| formula | space group | theory | DOS at the Fermi level [per eV per atom] |
|---|---|---|---|
| CaCuIn4 | Cmcm | r2SCAN | 0.28 |
| IrPdZnIn | Pmmm | r2SCAN | 0.26 |